| Formula | Symmetry | Method | Remark | Result |
|---|---|---|---|---|
| MgHfPd2 | Fm-3m | optB88-vdW | - | volume of the unit cell 276.3 Å³; number of formula units Z 4 |
| KAsSeTe | R3m | PET-MAD-S 1.6 (machine-learned potential) | - | unit-cell volume (hexagonal axes) 352.3 Å³; number of atoms in the cell 12; volume per atom 29.36 Å³ |
| Ta12Pt2AgAl | P2/m | LAK | - | unit cell volume (Z = 1) 288.4 Å³; volume per atom 18.02 Å³ |
| Mn2FePtPd4 | No. 25 | MACE-MPA-0 (machine-learned potential) | not the ground state | unit cell volume (Z = 1) 119.0 Å³; volume per atom 14.88 Å³ |
| MoBO4 | No. 141 | r²SCAN | - | conventional cell volume (24 atoms) 211.9 Å³ |
| orthorhombic InS | Pnnm | r2SCAN+rVV10 | - | unit cell volume 190.2 Å³; number of atoms in the cell 8 |
| AlIn5P2As3Sb | No. 6 | r²SCAN | - | conventional cell volume (12 atoms) 329.7 Å³; volume per atom 27.47 Å³ |
| Al2UO6 | No. 12 | r²SCAN | - | unit cell volume (18 atoms) 192.4 Å³; volume per atom 10.69 Å³ |
| Ag3TeS3Cl | No. 160 | r2SCAN+rVV10 | - | volume of the conventional unit cell (hexagonal axes, 24 atoms) 588.7 Å³ |
| Mg4Co2Rh5As3P3 | No. 123 | r²SCAN | - | cell volume 489.6 Å³; number of formula units Z 2 |
| 2H-CrS2 | No. 194 | r²SCAN | - | cell volume (6 atoms) 107.3 Å³ |
| TcPd2PtO6 | No. 65 | HSE | - | volume of the unit cell (20 atoms) 220.6 Å³ |